Computed values

Ba3PCl3 in Pm-3m, cubic (fixed Sr3PCl3 cell) was studied in r2SCAN, where its mean distance to the nearest neighbour equals 3.014 Å and its mean distance from the Ba site to its 6 nearest neighbours equals 3.014 Å.
Pd2Co3Ge3 in P3m1, trigonal (fixed Co3Pd2Ni3 cell) was studied in PBEsol, where its mean distance to the nearest neighbour equals 2.438 Å and its mean distance from the Ge site to its 12 nearest neighbours equals 2.532 Å.
Mn8Cr in I4/mmm, tetragonal (fixed CrNi8 cell) was studied in r2SCAN (remark: doubtful: a missing or small moment may come from starting with too little spin, or none), where its mean distance to the nearest neighbour equals 2.426 Å and its mean distance from the Mn site to its 12 nearest neighbours equals 2.474 Å.
the (11-20) ordered ZrSb0.5As0.25P0.25 surface in P-3m1, trigonal (9.6 Å thick layer) was studied in PBEsol, where its mean distance to the nearest neighbour equals 2.627 Å, its distance between the film's outermost nuclei equals 8.124 Å and its shortest distance between two atoms equals 2.469 Å.
the (010) Ga2MoTi3 surface in Cmmm, orthorhombic (12.9 Å thick layer) was studied in r2SCAN, where its mean distance to the nearest neighbour equals 2.690 Å, its distance between the film's outermost nuclei equals 10.78 Å and its shortest distance between two atoms equals 2.641 Å.
Within r2SCAN, AuRh8 in I4/mmm, tetragonal ((001) plane strained biaxially by -3%, remaining dimensions unchanged) is found to have a mean distance to the nearest neighbour of 2.597 Å, a shortest distance from Au to its first shell of neighbours of 2.671 Å and a longest distance from Au to its first shell of neighbours of 2.710 Å.
Within r2SCAN, Sn4CSi3 in Amm2, orthorhombic ((001) plane strained biaxially by +1%, remaining dimensions unchanged) is found to have a mean distance to the nearest neighbour of 2.334 Å, a shortest distance from C to its first shell of neighbours of 2.257 Å and a longest distance from C to its first shell of neighbours of 2.405 Å.